Computed values

With HSE12s, we obtain for GaB$_{3}$As$_{2}$PSb in No. 8 a volume of the unit cell of 258.4 Å³ and a number of atoms in the cell of 16.
Calculations on MnFe in No. 51 with DFT-r2SCAN yield a cell volume V (Z = 2) of 53.44 Å³.